First-principles data

In4PAsSb2 (Aem2, #39), at a pressure of 0.5 GPa by PBEsol → volume 30 Å³/atom
Fe5Co3 (Pmmm, #47) by r2SCAN → plasma frequency 6.06 eV, rms band velocity at the Fermi level 7.33 ×10⁵ m/s, ρ0 × λ 12.7 ×10⁻¹⁶ Ω m², minimum plasma energy ħω_p 6.02 eV, maximum Drude plasma frequency 6.11 eV, best-axis ρλ 11.9 ×10⁻¹⁶ Ω m²
RbCO2N5 (Cc) by HSE06 → theoretical bandgap 4.3 eV
YH2Br (P-3m1, #164), T = 300 K by r²SCAN+rVV10 → percentage ratio of third-order to harmonic forces under classical thermal sampling 19, four-phonon scattering as a percentage of all scattering of heat-carrying phonons 5, percentage contribution of tunneling to thermal conductivity 1